Simulation summary

| Formula | Symmetry | Functional | Result |
|---|---|---|---|
| Ti$_{2}$Ag | I4/mmm | LDA | cell volume V 95.96 Å³; number of formula units Z 2 |
| Zr$_{6}$CuAs$_{2}$ | P$\bar{6}$2m | PET-OMAD-S (machine-learned potential) | cell volume V (Z = 1) 171.9 Å³; volume per atom 19.10 Å³ |
| Ge$_{6}$Sn$_{2}$Se$_{7}$Te | Pm | MACE-MPA-0 (machine-learned potential) | cell volume V 407.9 Å³; number of formula units Z 1; volume per atom 25.49 Å³ |
| ScOCl | R$\bar{3}$m | r²SCAN | cell volume V (hexagonal axes) 303.3 Å³; number of formula units Z 6; volume per atom 16.85 Å³ |
| C9H10ClNO | P-1 | r2SCAN+rVV10 | cell volume V 412.3 Å³; number of atoms in the cell 44 |
| rock-salt SrS | - | PBE | cell volume V (Z = 4) 222.9 Å³ |
| HgFeGe$_{2}$O$_{6}$ | C222 | PBE+U | cell volume V (Z = 2) 347.8 Å³; volume per atom 17.39 Å³ |
| L12 FePd$_{3}$ | - | r²SCAN | cell volume V 57.53 Å³; number of atoms in the cell 4; volume per atom 14.38 Å³ |